First-principles data

## V4SiTe4S4 (space group F-43m)
r2SCAN results
electrons per atom (filled shells, V 3d): 3.8
band centre from the valence band top (filled shells, V 3d): -1.82 eV
electrons per atom (filled shells, Si 3p): 2.5
electrons per atom (filled shells, Te 5s): 1.8
band centre from the valence band top (filled shells, Te 5s): -11.36 eV
electrons per atom (filled shells, Te 5p): 4.4

## LaHgAsO (space group P4/nmm)
HSE06 results
lowest optical phonon at the zone centre (negative if imaginary): 33.95 cm⁻¹

## monoclinic SrNb2O6(010)/cubic CaF2(110) interface
r²SCAN+rVV10 results
work of separation: 0.877 J/m²
shortest distance across: 2.24 Å
interface dipole: 0.867 eV

## calcium scandium manganese germanide CaScMn2Ge2 (space group P-3m1)
r2SCAN results
density: 4.805 g/cm³
mean distance to the nearest neighbour: 2.719 Å
lattice constant a: 4.414 Å
lattice constant c: 6.967 Å
mean distance from the Mn site to its 3 nearest neighbours: 2.558 Å

## KNa9(CN2)4(N3)2 (space group P4/mmm)
r2SCAN results
volume: 14.5 Å³/atom

## zinc indium arsenide Zn4InAs3 (space group R-3m)
r2SCAN results
mean Bader charge (Zn): 0.56 e
mean Bader charge (In): 0.57 e
mean Bader charge (As): -0.94 e

## Ca2BiO2(AsO4) (space group Cmc2_1), H(i)
r²SCAN with HSE06 band edges results
transition level above valence band (+1/-1): 2.95 eV
transition level below conduction band (+1/-1): 1.58 eV

## ScVO2(SeO3)2 (space group P2_1/c), Mg(Sc), growth conditions giving the lowest defect formation energy
r²SCAN with HSE06 band edges results
remark: further charges may be stable
formation energy with Fermi level at valence band top (charge 0): 1.72 eV
formation energy with Fermi level at valence band top (charge -1): 2.76 eV

## scandium magnesium boride ScMgB4 (space group P6/mmm)
r2SCAN results
bulk modulus: 171 GPa

## tetragonal MnGa(001)/trigonal NiTe2(0001) interface
r²SCAN+rVV10 results
work of separation: 1.78 J/m²
shortest distance across: 2.58 Å

## Ag2Ga2Te3Se (space group C2), (11-1) surface, ending in Se over AgGa, from the bulk band edges
HSE06 results
surface ionization energy: 5.53 eV

## niobium vanadium oxide NbV3O8 (space group Cm)
HSE06 results
largest atomic moment: 1.44 μB
magnetisation: 0.00 T
lead of parallel spins over the best other order: -8 meV per magnetic atom

## RuCuAl4 (space group C2/m)
r2SCAN results
formation energy: -0.40 eV/atom

## La3SiN (space group Pnma)
r²SCAN+rVV10 results
volume: 24.9 Å³/atom

## C14H9ClN4O2 (space group P2_1)
r²SCAN+rVV10 shifted to the HSE06 gap results
refractive index at 589 nm (along b): 1.60
refractive index at 589 nm (at 41° from a): 1.96
refractive index at 589 nm (at 40° from c): 2.13

## C7H9FN2O2 (space group P-1)
r²SCAN+rVV10 results
mean electron effective mass: 2.80 m_e